DFT results

- orthorhombic AtCl$_{3}$ (No. 36): r2SCAN+rVV10 specific heat capacity at constant volume c$_{V}$ (T = 298 K) 0.300 kJ/(kg K)
- hexagonal Be$_{3}$O$_{4}$Sr (No. 190): r2SCAN specific heat capacity at constant volume c$_{V}$ (T = 298 K) 0.677 kJ/(kg K)